{"formula": "Ba2Pt6ZnGe", "sg": "#12", "xc": "DFT (r2SCAN)", "volume-normalised absorption cross-section of a small spherical particle in water over 400–700 nm [μm²/μm³]": 14, "volume-normalised absorption cross-section of a small spherical particle in water over 700–1350 nm [μm²/μm³]": 5.3}
{"formula": "Cu2CdSiSe2S2", "sg": "#42", "case": "CB electrons", "xc": "r²SCAN + spin-orbit coupling", "peak thermoelectric power factor per relaxation time at 600 K for a thermopower magnitude of 100 μV/K or more [×10¹⁰ W/(m K² s)]": 4.5, "peak thermoelectric power factor per relaxation time at 900 K for a thermopower magnitude of 100 μV/K or more [×10¹⁰ W/(m K² s)]": 10}
{"formula": "SrLaPSe", "sg": "R3m", "xc": "r²SCAN+rVV10", "in-plane electron effective mass m*_ab [m0]": 0.41, "electron effective mass along c [m0]": 0.38}
{"formula": "manganese aluminum (MnAl)", "sg": "#62", "xc": "DFT (r2SCAN)", "11 component of the elastic stiffness tensor in Voigt notation [GPa]": 230, "12 component of the elastic stiffness tensor in Voigt notation [GPa]": 57.9, "13 component of the elastic stiffness tensor in Voigt notation [GPa]": 16.0, "22 component of the elastic stiffness tensor in Voigt notation [GPa]": 241, "23 component of the elastic stiffness tensor in Voigt notation [GPa]": 29.3, "33 component of the elastic stiffness tensor in Voigt notation [GPa]": 238}
{"formula": "MgMnIn4S8", "sg": "#160", "xc": "DFT (r2SCAN)", "298 K rms displacement ⟨u_c²⟩^(1/2) of sulfur atoms [angstrom]": 0.099, "rms displacement of S perpendicular to c at 298 K [angstrom]": 0.102}
{"formula": "YTeO3(NO3)", "sg": "#64", "case": "CB electrons", "xc": "HSE06 + spin-orbit coupling", "remark": "The electrons are so heavy that they may hop rather than move in bands, which the calculation assumes", "thermopower at room temperature for a doping level of 1e+18 cm⁻³ [uV/K]": -736, "thermopower at room temperature for a doping level of 1e+19 cm⁻³ [uV/K]": -538, "thermopower at room temperature for a doping level of 1e+20 cm⁻³ [uV/K]": -342, "thermopower at room temperature for a doping level of 1e+21 cm⁻³ [uV/K]": -155}
{"formula": "Sr2CaRh3O8", "sg": "#160", "xc": "DFT (r2SCAN)", "shortest Rh–O bond length [angstrom]": 2.01, "shortest Ca–O bond length [angstrom]": 2.19, "shortest Sr–O bond length [angstrom]": 2.29}
{"formula": "Rb2Y2ZrS6", "sg": "#12", "xc": "r²SCAN+rVV10", "Rb 4p electron count per atom (filled states)": 6.0, "rubidium 4p band centre (filled states only, valence band top at zero) [eV]": -10.13, "Y 4d electron count per atom (filled states)": 1.8, "Zr 4d electron count per atom (filled states)": 2.5, "S 3p electron count per atom (filled states)": 4.9, "sulfur 3p band centre (filled states only, valence band top at zero) [eV]": -1.64}
{"formula": "SrPt3Au9", "sg": "#12", "xc": "DFT (r2SCAN)", "Fermi-level density of states g(E_F) in the presence of SOC [per eV per atom]": 0.37}
{"formula": "Sr3Zn3Si", "sg": "C2/m", "xc": "DFT (r2SCAN)", "free-carrier plasma frequency [eV]": 2.62, "rms band velocity at the Fermi level [×10⁵ m/s]": 3.40, "product of electrical resistivity ρ and carrier mean free path λ [×10⁻¹⁶ Ω m²]": 27.0, "lowest free-carrier plasma energy [eV]": 1.80, "maximum plasma frequency [eV]": 3.36, "ρλ along the most favorable axis [×10⁻¹⁶ Ω m²]": 17.5}
{"formula": "Hf7SiO16", "sg": "P1", "xc": "DFT (r2SCAN)", "bulk elastic modulus [GPa]": 172}
{"formula": "ErIrGa", "sg": "#62", "xc": "DFT (r2SCAN)", "electric field gradient (EFG) V_zz at gallium nuclei [×10²¹ V/m²]": 5.73, "EFG asymmetry parameter η at the Ga site": 0.83, "Ga quadrupolar coupling constant C_Q (absolute value) [MHz]": 23.7, "highest-frequency Ga NQR line [MHz]": 13.1}
{"formula": "Rb3La3NpO8", "sg": "R-3m", "xc": "DFT (r2SCAN)", "atomic volume [Å^3/atom]": 21}
{"formula": "Mo6RuGa (1 0 0)", "sg": "#200", "xc": "the study of adsorption in HSE06+D4 (starting from r²SCAN's structures)", "ΔE_H* (HSE06+D4) [eV]": -1.17}
{"formula": "Rb2UPuSe6", "sg": "#225", "xc": "r²SCAN+rVV10", "mean Rb Bader volume [Å³]": 29.7, "mean U Bader volume [Å³]": 18.5, "mean Pu Bader volume [Å³]": 19.8, "mean Se Bader volume [Å³]": 37.1}
{"formula": "Zn2ScO2(PO4)", "sg": "C2/c", "xc": "r²SCAN shifted to the HSE06 gap", "refractive index (589 nm, nearly ⊥ ab plane)": 1.82, "n (E ∥ b, λ = 589 nm)": 1.84, "refractive index at 589 nm in a direction 5° from the a axis": 1.86}